Calculated properties

DFT-r2SCAN run on orthorhombic AuPd (space group Pmma, orthorhombic) finished: unscreened plasma energy of free electrons = 5.50 eV, least unscreened plasma energy over polarisations = 4.98 eV, lowest plasmon = 23.01 eV, plasmonic quality −ε1/ε2 at 633 nm = 0.32, sunlight absorbed by an opaque piece = 37 %, daylight through a 10 nm film = 28 %
vdW-DF3-opt2 run on BaFeSi4O10 (space group P4/ncc) finished: isotropic shear modulus = 25.9 GPa, isotropic Young's modulus = 70.6 GPa, isotropic Poisson's ratio = 0.363, elastic constant C11 = 144 GPa, elastic constant C12 = 95.1 GPa, elastic constant C13 = 60.5 GPa
DFT-r2SCAN run on xenotime-type ScAsO4 finished: hole mass (in the ab plane) = 2.1 m_e, hole mass (along c) = 6.2 m_e
DFT-PBEsol run on In3Al2As4Sb (space group R3m) finished: formation energy = -0.21 eV/atom
DFT-r2SCAN run on Y2Ge2O7 (space group P43212), at 600 K finished: lattice thermal conductivity (a) = 2.4 W/(m K), lattice thermal conductivity (b) = 2.4 W/(m K), lattice thermal conductivity (c) = 2.7 W/(m K)
r²SCAN+rVV10 run on trigonal LiRbSeCl6 (space group P312, trigonal) finished: volume = 28.6 Å³/atom
r²SCAN+rVV10 run on BaSrVS4 (space group P21/m) finished: mean phonon frequency = 184 cm-1, Debye temperature of the mean phonon frequency = 354 K, widest phonon gap = 74 cm-1, zero point energy = 34.3 meV/atom, isochoric specific heat at 298 K = 0.396 J/(g K)
r²SCAN+rVV10 run on tetragonal Ga5La10Cl4 (space group I4/mcm, tetragonal) (remark: metallic, and in good metals electrons carry most of the heat) finished: bulk over shear modulus = 2.27, longitudinal sound speed = 3.55 km/s, transverse sound speed = 1.87 km/s, mean sound speed = 2.09 km/s, Debye temperature = 207 K, minimum lattice thermal conductivity = 0.45 W/(m K)
r²SCAN+rVV10 run on orthorhombic ZrRb2S4 (space group Pbca, orthorhombic) finished: volume = 27.7 Å³/atom
r²SCAN+rVV10 run on rhombohedral Sb2Te2Se(0001)/rhombohedral Al2O3(0001) finished: work of separation = 0.420 J/m², shortest distance across = 3.00 Å, interface dipole = -0.674 eV
r²SCAN with HSE06 band edges run on Pb2ZrTiO6 (space group P4mm), Pb on Zr's site, in the growth that favours it most finished: formation energy with Fermi level at valence band top (charge +2) = 1.88 eV, formation energy with Fermi level at valence band top (charge -1) = 3.21 eV, formation energy with Fermi level at valence band top (charge -2) = 4.99 eV
DFT-r2SCAN run on α-B (space group R-3m, rhombohedral), B 1s level, reference: ZrB2, in space group 191 finished: binding energy from the valence band top = 187.76 eV, binding energy shift = -0.14 eV, initial state part of the shift = -0.72 eV, screening part of the shift = 0.58 eV
r²SCAN+rVV10 and r²SCAN run on monoclinic Sn4Se3S (space group Pm, monoclinic) (remark: signs depend on the cell's orientation) finished: piezoelectric stress coefficient (e11) = -0.11 C/m², piezoelectric stress coefficient (e12) = -0.05 C/m², piezoelectric stress coefficient (e13) = 0.10 C/m², piezoelectric stress coefficient (e15) = -0.02 C/m², piezoelectric stress coefficient (e24) = 0.04 C/m², piezoelectric stress coefficient (e26) = -0.14 C/m²
DFT-r2SCAN run on cubic CoMg23Y6 (space group Fm-3m, cubic) finished: states at the Fermi level per eV per atom of its element (Y 4d) = 1.27, states at the Fermi level per eV per atom of its element (Co 3d) = 0.41
DFT-r2SCAN run on orthorhombic CuNiY2 (100) (space group Amm2, orthorhombic), terminated by YCu over YNi finished: work function = 3.34 eV
DFT-r2SCAN run on rhombohedral BiInRb2I6 (space group R3, rhombohedral) finished: elastic constant C13 = 9.95 GPa, elastic constant C33 = 11.78 GPa, elastic constant C44 = 7.08 GPa, Poisson's ratio (Hill average) = 0.341, longitudinal speed of sound in a polycrystal = 2.029 km/s, transverse speed of sound in a polycrystal = 0.996 km/s
Boltzmann equation in r²SCAN+U run on rhodochrosite (MnCO3) finished: share of the lattice thermal conductivity that is tunnelling between modes at 300 K by the Boltzmann equation in r2SCAN+U = 5.76 %, mean width of the phonons, as a share of their frequency, at 300 K by the Boltzmann equation in r2SCAN+U = 1.74 %
r²SCAN with spin–orbit coupling run on PrCuSn (space group P63/mmc) (remark: The undoped crystal's own electrons and holes change the coefficient by 10 μV/K or more up to 10²¹ per cm³ at 300 K, up to 10²¹ at 600 K and up to 10²¹ at 900 K, and the second set's often at heavier doping and lower temperature too. Those values, of which some even have their sign reversed, hang on the overlap, and on giving electrons and holes the same relaxation time. r2SCAN can close a real gap. In the DFT code and without spin-orbit coupling, HSE06 gives these bands no gap) finished: undoped Seebeck coefficient with scattering by density of states (300 K) = 21 μV/K, undoped Seebeck coefficient with scattering by density of states (600 K) = 32 μV/K, undoped Seebeck coefficient with scattering by density of states (900 K) = 34 μV/K
DD-RSH-CAM run on tetragonal Al2BaTe4 (space group P4/nbm, tetragonal), Te-on-Al antisite (Te_Al), Wyckoff position 2d (0.75, 0.25, 0.5) finished: transition level above valence band (-1/-2) = 2.34 eV, transition level below conduction band (-1/-2) = 0.27 eV, transition level above valence band (-2/-3) = 2.46 eV, transition level below conduction band (-2/-3) = 0.15 eV
DFT-r2SCAN run on orthorhombic TaAuO4 (space group Cmmm, orthorhombic) finished: volume = 14.0 Å³/atom
DFT-PBEsol run on orthorhombic B7N3P3As (space group Imm2, orthorhombic), at 4 gigapascals finished: volume = 9.1 Å³/atom
HSE06+D3 run on trigonal SnBi4Te7 (space group P-3m1, trigonal) finished: computed band gap = 0.59 eV
DFT-HSE06 run on trigonal Mg6Hg2S7Se (space group P3m1, trigonal) (remark: doubtful: it includes the strain energy of another functional's geometry) finished: formation energy = -1.20 eV/atom
DFT-r2SCAN run on monoclinic Mg2C3 (space group C2/m, monoclinic) finished: energy above hull = 112 meV/atom, cohesive energy = 5.14 eV/atom, density = 2.59 g/cm³; vs measured: density = 2.58 g/cm³ (β, monoclinic)